compound	symmetry	functional	compression modulus [GPa]
YCoO3	Pnma	r2SCAN+U	219